First-principles data

r2SCAN+U run on BaMnF6 (R-3m) finished: Weiss temperature θW = -1.2 K